We ran HSE06 on trigonal IInO<sub>6</sub>Sr (P-31c) and found that its theoretical band gap is 4.18 eV.
We ran r²SCAN+rVV10 on tetragonal Cl<sub>6</sub>NbRb<sub>2</sub> (I4/mmm) and found that its energy above hull is 0.0 meV/atom, its cohesive energy is 3.82 eV/atom and its density is 3.20 g/cm³.
When Tm on Sb's site in Ba2InSbSe5 (Cmc21) (in the growth that favours it most) is calculated with r²SCAN+rVV10 with HSE06 band edges (remark: By its imaginary polar vibration the perfect crystal would distort at 0 K, and these numbers are for the undistorted form), the formation energy with Fermi level in mid gap is -0.04 eV.
When Pt4Cu2In2B (platinum copper indium boride) (I4/mmm) is calculated with r2SCAN, the nearest neighbours (Pt–B) is 2.07 Å, the nearest neighbours (Cu–B) is 2.14 Å and the nearest neighbours (Pt–In) is 2.86 Å.
When Dy3Cu4Ge4 (Immm) is calculated with r2SCAN, the plasma energy is 3.2 eV, the root mean square Fermi speed is 0.63 ×10⁶ m/s, the states of both spins at Fermi level is 0.18 per eV per atom, the electron phonon coupling lambda is 0.18, the transport electron phonon coupling is 0.18 and the phonon energy below which half of the transport coupling lies is 14 meV.
When trigonal NOTi<sub>6</sub> (P-31c) is calculated with PBEsol+DMFT at 600 K with a fixed double counting, the magnetic ions' share of the states at the poorer edge of the gap by DMFT, taken as 0 if there is no gap or a wide band sets it is 0.00 %.
We ran r²SCAN+rVV10 shifted to the HSE06 gap on rhombohedral AtBr<sub>2</sub>Na (R-3m) and found that its refractive index at 589 nm (across c) is 1.73 and its refractive index at 589 nm (along c) is 2.71.
When rhombohedral Co<sub>3</sub>Sn<sub>2</sub> (R-3m) is calculated with r2SCAN, the site moments (Co) is 1.61 μB.